Simulation summary

At the r²SCAN level, Sm2GeO2(BO3)2 (space group C2/c) (remark: 4f moments left out) shows a total spin moment per formula unit of 0.00 μB. According to r²SCAN+U, monoclinic Cs2PuI5Cl (space group No. 8) has a total spin moment per formula unit of 0.00 μB. At the B3LYP level, α-AuO2F6 shows a total spin moment of 1.00 μB per formula unit. At the r²SCAN level, orthorhombic HfNiB4 (space group No. 65) shows a net moment of 0.00 μB per formula unit. At the r²SCAN+rVV10 level, hexagonal Sc2TlP (space group No. 194) shows a total spin moment of 0.00 μB/formula unit. According to r²SCAN, CuInTe2 (space group I-42d) has a total spin moment of 0.00 μB per formula unit. At the r²SCAN level, orthorhombic Co3Ni3Cu2 (space group No. 31) (remark: another spin order may be lower) shows a total spin moment of 7.27 μB per formula unit. At the r²SCAN level, monoclinic KTl2F8 (space group No. 12) shows a net moment of 1.00 μB per formula unit. At the r²SCAN level, rhombohedral Sr9Mo7O24 (space group No. 148) shows a net magnetic moment of 4.0 μB/formula unit. According to r²SCAN, tetragonal NiPd5 (space group No. 123) has a total magnetic moment of 2.76 μB/formula unit. At the r²SCAN+rVV10 level, BiPd3Te3 (space group P3m1) shows a net moment of 0.00 μB per formula unit. According to r²SCAN+rVV10, CaPtSi (space group Pnma) has a magnetic moment of 0.00 μB per formula unit. According to r²SCAN+rVV10, monoclinic Na2LuBiTe4 (space group No. 13) has a magnetic moment of 0.00 μB/formula unit. According to r²SCAN, cubic LiLuAl2 (space group No. 225) has a net moment of 0.00 μB/formula unit. At the r²SCAN level, tetragonal TaNi (space group No. 123) shows a magnetic moment of 0.00 μB per formula unit. At the r²SCAN level, monoclinic NaLaOsN4 (space group No. 4) shows a net moment of 0.00 μB per formula unit.